Simulation summary

Calculations on α-MgPd3 with DFT (r2SCAN) yield an intrinsic resistivity at 300 K of 18.0 μΩ·cm. Calculations on TiNiSi4 (space group P4/mmm, #123) (+1.6% equibiaxial strain in (100)) with DFT (PBEsol) yield an intrinsic resistivity at 300 K of 15.9 μΩ·cm. Calculations on Zr2TaSi6 (space group C222, #21) with DFT (PBEsol) yield an intrinsic resistivity at 300 K of 15.3 μΩ·cm. Calculations on BaIn5 (space group P6/mmm, #191) with DFT (r2SCAN) yield an intrinsic resistivity at 300 K of 43.0 μΩ·cm. Calculations on BaV2P2 (space group I4/mmm) with DFT (PBEsol) yield an intrinsic resistivity at 300 K of 31.6 μΩ·cm. Calculations on B31 NiSi (under uniaxial strain of +0.75% in the [010] direction) with DFT (PBEsol) yield an intrinsic resistivity at 300 K of 8.4 μΩ·cm. As measured, unstrained NiSi (Pnma) has a resistivity of 14 μΩ cm. With DFT (PBEsol), we obtain for CaRu2GeP (space group I4mm, #107) an intrinsic resistivity at 300 K of 24.6 μΩ·cm. Calculations on ScMgZn2 (space group Fm-3m, #225) with DFT (r2SCAN) yield an intrinsic resistivity at 300 K of 9.8 μΩ·cm. Calculations on Nb2RuMo2 (space group I4/mmm, #139) with DFT (r2SCAN) yield an intrinsic resistivity at 300 K of 28.9 μΩ·cm. Calculations on TaW7 (space group P4/mmm, #123) with PBEsol with spin–orbit coupling yield an intrinsic resistivity at 300 K of 5.9 μΩ·cm. Calculations on Sc3SnB (space group Pm-3m, #221) with DFT (r2SCAN) yield an intrinsic resistivity at 300 K of 58.0 μΩ·cm. Calculations on ScTaO2 (space group R3m) with DFT (PBEsol) yield an intrinsic resistivity at 300 K of 45.4 μΩ·cm.